DFT results

Crystal	Symmetry	Method	Convex hull distance ΔE_hull [meV per atom]	Cohesive energy [eV per atom]	Crystal density [g/cm³]
Na2SrBr4	Imma	r2SCAN+rVV10	57	3.46	3.23